According to DFT (r2SCAN), CsSeTl (P4/nmm, no. 129) has a cell volume (6 atoms) of 233.9 Å³.
According to hybrid DFT (HSE06), Hg3HfSe2Br6 (P21/c) has a cell volume (24 atoms) of 770.5 Å³.
According to PET-OMAD-S (machine-learned potential), PbSi9 (Imm2, no. 44) has a cell volume of 430.3 Å³ and a number of atoms in the cell of 20.
According to r²SCAN+rVV10, La5Sb3 (P63/mcm, no. 193) has a cell volume (16 atoms) of 523.0 Å³.
According to AM05, GeNi4TiZn2 (P4/mmm, no. 123) has a cell volume of 95.64 Å³ and a number of formula units Z of 1.
At the DFT-PBEsol level, MnCo2Pd5 (Pm) shows a cell volume of 108.3 Å³ and a number of formula units Z of 1.
According to DFT (r2SCAN), BaInSn (P-6m2, no. 187) has a cell volume of 106.4 Å³, a number of formula units Z of 1 and a volume per atom of 35.45 Å³.
At the DFT (r2SCAN) level, Cu6FeGeS8 (F-43m, no. 216) shows a cell volume of 1140 Å³, a number of formula units Z of 4 and a volume per atom of 17.81 Å³.
According to EAM (force field), Al3Cu2 (Immm, no. 71) has a cell volume (10 atoms) of 132.7 Å³.
At the hybrid DFT (HSE06) level, L10 HgPt shows a cell volume (Z = 1) of 35.06 Å³.
At the DFT (r2SCAN) level, Sr2Fe2Ge2N (C2/m) shows a cell volume (Z = 2) of 274.0 Å³.
At the DFT-PBEsol level, Au2Hf (I4/mmm, no. 139) shows a cell volume (Z = 2) of 107.8 Å³ and a volume per atom of 17.96 Å³.
At the DFT (r2SCAN) level, BiN2Sc4Sn (P-6m2, no. 187) shows a cell volume of 138.7 Å³, a number of formula units Z of 1 and a volume per atom of 17.33 Å³.
At the DFT (r2SCAN) level, FeGa4 (Im-3m, no. 229) shows a cell volume (Z = 2) of 170.3 Å³.
At the DFT-PBE level, manganese aluminium boride MAB phase (Cmmm, no. 65) shows a cell volume of 90.63 Å³ and a number of atoms in the cell of 10.
According to MACE-MPA-0 (machine-learned potential), Ga2O6Sr3 (R-3c, no. 167) has a cell volume (hexagonal axes, 66 atoms) of 1054 Å³ and a volume per atom of 15.97 Å³.
According to MACE-MPA-0 (machine-learned potential), Cs2O4PTl (Imm2, no. 44) has a cell volume (16 atoms) of 356.5 Å³.
At the r²SCAN+U level, Zn4MnO5 (R3m) shows a cell volume (hexagonal axes) of 362.1 Å³ and a number of atoms in the cell of 30.
At the MACE-MPA-0 (machine-learned potential) level, Co2Ga2IrMn2Pd (Fmm2, no. 42) shows a cell volume of 856.0 Å³, a number of atoms in the cell of 64 and a volume per atom of 13.37 Å³.
According to hybrid DFT (HSE06), AgAuGaInO4 (P2/m, no. 10) has a cell volume of 107.1 Å³ and a number of formula units Z of 1.
According to DFT-PBEsol, BaCu2O3 (Cmmm, no. 65) has a cell volume of 175.7 Å³ and a number of atoms in the cell of 12.
At the GFN1-xTB (tight binding) level, Al2As2Ga2PSb (Aem2, no. 39) shows a cell volume of 751.7 Å³, a number of formula units Z of 4 and a volume per atom of 23.49 Å³.
At the r²SCAN+U level, Sr2FeSbO6 (P21/c) shows a cell volume (Z = 2) of 249.8 Å³.
At the DFT-PBEsol level, L12 PtPd3 (Pm-3m) shows a cell volume of 58.52 Å³ and a number of formula units Z of 1.